First-principles data

We ran r²SCAN with HSE06 band edges on monoclinic Ba₂BiO₆Sb and found that its p-type pinning level above the valence band edge is 0.18 eV and its EC − EF at the n-type dopability limit is 0.87 eV.
When C10H6N2O4 (P-1) is calculated with r²SCAN+rVV10 with HSE06 band edges (remark: Its two limits cross in one growth, so at every Fermi level some native defect's formation energy is below zero, and by these energies the crystal would disorder or decompose in that growth), the p-type pinning level above the valence band edge is 1.65 eV and the EC − EF at the n-type dopability limit is 2.70 eV.
We ran r²SCAN with HSE06 band edges on AgCuIn₂S₄ (I4̄2m) (remark: only lower bounds) and found that its p-type pinning level above the valence band edge is 0.01 eV and its EC − EF at the n-type dopability limit is -0.21 eV.
We ran r²SCAN with HSE06 band edges on Bi₂BrO₄Tb (P4/mmm) and found that its p-type pinning level above the valence band edge is 0.69 eV and its EC − EF at the n-type dopability limit is -0.68 eV.
We ran r²SCAN+rVV10 with HSE06 band edges on C16H13ClO2S (P-1) and found that its p-type pinning level above the valence band edge is 1.10 eV.
When rubidium tetracyanoplatinate(II) (Rb₂Pt(CN)₄) (Imma) is calculated with r²SCAN with HSE06 band edges, the p-type pinning level above the valence band edge is 3.12 eV and the EC − EF at the n-type dopability limit is -0.80 eV.
When AgCu2TaSe4 (P-42m) is calculated with r²SCAN+rVV10 with HSE06 band edges (remark: only lower bounds), the p-type pinning level above the valence band edge is -0.07 eV and the EC − EF at the n-type dopability limit is 0.92 eV.
When CaS₄Sc₂ (Pnma) is calculated with r²SCAN with HSE06 band edges, the p-type pinning level above the valence band edge is -0.04 eV and the EC − EF at the n-type dopability limit is -0.09 eV.
We ran r²SCAN with HSE06 band edges on MgSeO3 (Pnma) and found that its p-type pinning level above the valence band edge is 0.60 eV and its EC − EF at the n-type dopability limit is 2.45 eV.
We ran r²SCAN with HSE06 band edges on kesterite-type copper magnesium tin selenide and found that its p-type pinning level above the valence band edge is 0.25 eV and its EC − EF at the n-type dopability limit is 0.25 eV.
When C40 chromium disilicide is calculated with r²SCAN with HSE06 band edges, the p-type pinning level above the valence band edge is -1.05 eV and the EC − EF at the n-type dopability limit is 0.58 eV.
When lead zirconate titanate 50/50 (Pb₂ZrTiO₆) (P4mm) is calculated with r²SCAN with HSE06 band edges (remark: only lower bounds), the p-type pinning level above the valence band edge is 0.94 eV and the EC − EF at the n-type dopability limit is 0.91 eV.
We ran r²SCAN+rVV10 with HSE06 band edges on Ba2GaGeN (P21/m) and found that its p-type pinning level above the valence band edge is -0.38 eV and its EC − EF at the n-type dopability limit is -0.76 eV.
We ran r²SCAN with HSE06 band edges on AlCu₂GaO₄ (P3̄m1) and found that its p-type pinning level above the valence band edge is -0.74 eV.
We ran r²SCAN with HSE06 band edges on P₄SiSnZn₂ (I4̄) and found that its p-type pinning level above the valence band edge is 0.05 eV and its EC − EF at the n-type dopability limit is 0.31 eV.
We ran r²SCAN+rVV10 with HSE06 band edges on In₃Sc₂Se₆Y (C2/m) and found that its p-type pinning level above the valence band edge is -0.71 eV and its EC − EF at the n-type dopability limit is 0.92 eV.